Calculated properties

crystal  space group  functional  result
Pd5TlAs  P4/mmm  r2SCAN meta-GGA  volume of the unit cell (7 atoms) 115.7 Å³; volume per atom 16.53 Å³
Ca₂Zn₂SiGa  P6̄m2, no. 187  HSE06 hybrid DFT  unit-cell volume (Z = 1) 131.9 Å³
V₂Al₃  P1̄, no. 2  DFT (PBEsol)  volume of the unit cell 71.18 Å³; number of atoms in the cell 5
tetragonal lanthanum vanadate  -  HSE06 hybrid DFT  conventional cell volume 363.1 Å³; number of formula units Z 4
FeNi₂Pt₄  Immm, no. 71  EAM (force field)  volume of the conventional unit cell 182.9 Å³; number of atoms in the cell 14
ZnGa2GeN4  Pmn21  r2SCAN+rVV10  cell volume V 180.5 Å³; number of atoms in the cell 16; volume per atom 11.28 Å³
ZnCdHg₂SeTe₃  Pmm2, no. 25  r2SCAN meta-GGA  cell volume 255.4 Å³; number of formula units Z 1
Gd₃MgO  Pm3̄m, no. 221  r2SCAN+rVV10  volume of the conventional unit cell (Z = 1) 115.4 Å³
RuAgP  F4̄3m, no. 216  PET-OMat-S (machine-learned potential)  unit cell volume 188.4 Å³; number of formula units Z 4; volume per atom 15.70 Å³
Ba₂InTe₄  P2₁/m, no. 11  r2SCAN+SOC  volume of the unit cell (14 atoms) 544.3 Å³
YAuO₂  P6₃/mmc, no. 194  r2SCAN meta-GGA  unit cell volume 132.0 Å³; number of atoms in the cell 8
La₂Ru₂Si  C2/c, no. 15  r2SCAN meta-GGA  unit cell volume (20 atoms) 432.2 Å³
Ni2Ge  P63/mmc  DFT (PBEsol)  cell volume (Z = 2) 69.64 Å³
zirconium disulfide  Fm3̄m, no. 225  DFT (PBE)  volume of the unit cell 245.4 Å³; number of formula units Z 4
W₄Zn₃  P2₁/m, no. 11  r2SCAN meta-GGA  unit cell volume 1061 Å³; number of formula units Z 10; volume per atom 15.16 Å³
ZrWTi2C4  I-4m2  DFT (PBEsol)  volume of the unit cell 169.7 Å³; number of formula units Z 2